crystal & symmetry & theory & result \\
\hline
NaCaAsO$_{4}$ & I-4 & r2SCAN & volume of the conventional unit cell (Z = 2) 244.6 Å³ \\
Al$_{7}$P$_{2}$As$_{3}$Bi$_{2}$ & R3m & PBEsol & volume of the conventional unit cell (hexagonal axes) 1025 Å³; number of atoms in the cell 42 \\
Mo$_{3}$Rh$_{2}$Pt & P3m1 & MS2 & volume of the conventional unit cell 88.93 Å³; number of formula units Z 1 \\
CaY$_{2}$Sb$_{2}$ & P4/mbm & r2SCAN+rVV10 & volume of the conventional unit cell (10 atoms) 285.4 Å³ \\
Ca$_{2}$FeReO$_{6}$ & P2$_{1}$/c & r2SCAN & volume of the conventional unit cell (Z = 2) 229.0 Å³ \\
Ir3Cu4Al5 & Cmm2 & PBE & volume of the conventional unit cell (Z = 2) 337.0 Å³ \\
Ge$_{2}$Sb$_{2}$Se$_{5}$ & P2$_{1}$/m & r2SCAN+rVV10 & volume of the conventional unit cell (Z = 2) 455.9 Å³ \\
WSb$_{2}$ & I4/mcm & PBEsol & volume of the conventional unit cell (Z = 4) 246.8 Å³ \\